According to r2SCAN+rVV10, La2NI3 (C2/m, #12) has a one-dimensional r.m.s. amplitude of vibration of lanthanum atoms at 0 K of 0.037 Å, a one-dimensional r.m.s. amplitude of vibration of nitrogen atoms at 0 K of 0.063 Å and a one-dimensional r.m.s. amplitude of vibration of iodine atoms at 0 K of 0.043 Å.

According to r2SCAN+U, BaNi2Sn2O7 (I4/mmm, #139) has a one-dimensional r.m.s. amplitude of vibration of barium atoms at 0 K of 0.036 Å, a one-dimensional r.m.s. amplitude of vibration of nickel atoms at 0 K of 0.038 Å, a one-dimensional r.m.s. amplitude of vibration of tin atoms at 0 K of 0.029 Å and a one-dimensional r.m.s. amplitude of vibration of oxygen atoms at 0 K of 0.056 Å.

According to r²SCAN, CsAlF4 (P-62m) has a one-dimensional r.m.s. amplitude of vibration of cesium atoms at 0 K of 0.047 Å, a one-dimensional r.m.s. amplitude of vibration of aluminum atoms at 0 K of 0.045 Å and a one-dimensional r.m.s. amplitude of vibration of fluorine atoms at 0 K of 0.064 Å.

At the r²SCAN level, Gd4Si3S12 (R3c, #161) shows a one-dimensional r.m.s. amplitude of vibration of gadolinium atoms at 0 K of 0.039 Å, a one-dimensional r.m.s. amplitude of vibration of silicon atoms at 0 K of 0.047 Å and a one-dimensional r.m.s. amplitude of vibration of sulfur atoms at 0 K of 0.053 Å.

According to r2SCAN+U+rVV10, MgNi3F8 (R-3m, #166) has a one-dimensional r.m.s. amplitude of vibration of magnesium atoms at 0 K of 0.055 Å, a one-dimensional r.m.s. amplitude of vibration of nickel atoms at 0 K of 0.042 Å and a one-dimensional r.m.s. amplitude of vibration of fluorine atoms at 0 K of 0.058 Å.

At the r²SCAN level, hcp Sc (P63/mmc) shows a one-dimensional r.m.s. amplitude of vibration of scandium atoms at 0 K of 0.050 Å.

According to r²SCAN, La2CuP2O (C2/m, #12) has a one-dimensional r.m.s. amplitude of vibration of lanthanum atoms at 0 K of 0.034 Å, a one-dimensional r.m.s. amplitude of vibration of copper atoms at 0 K of 0.046 Å, a one-dimensional r.m.s. amplitude of vibration of phosphorus atoms at 0 K of 0.051 Å and a one-dimensional r.m.s. amplitude of vibration of oxygen atoms at 0 K of 0.058 Å.

According to r²SCAN, K2ZrF6 (C2/c, #15) has a one-dimensional r.m.s. amplitude of vibration of potassium atoms at 0 K of 0.061 Å, a one-dimensional r.m.s. amplitude of vibration of zirconium atoms at 0 K of 0.036 Å and a one-dimensional r.m.s. amplitude of vibration of fluorine atoms at 0 K of 0.066 Å.